At the HSE06 level, Na$_2$PtC$_2$ (space group P$\bar{3}$m1, No. 164) shows an electronic part of the relative permittivity (ε$_{el}$) of 7.16, an index of refraction (n) of 2.68, a birefringence magnitude of 1.655, a below-gap reflectance of 0.208 and an electronic polarizability of 14.5 Å³ per formula unit.